Computed values

formula  space group  method  area-weighted surface energy of the Wulff shape (MLIP-relaxed slabs, no DFT relaxation) [J/m2]  area fraction of the dominant facet family in the Wulff shape (MLIP-relaxed slabs, no DFT relaxation) [%]  equilibrium crystal shape (ECS) flatness (slabs relaxed by ML potential, not DFT)  Wulff shape elongation (MLIP-relaxed slabs, no DFT relaxation)  sphericity of the equilibrium crystal shape from slabs relaxed with a machine-learning potential rather than DFT
Ca6Pb5  Ibam  a learned potential, on slabs that it relaxed and DFT didn't  0.67  24  1.236  1.06  0.96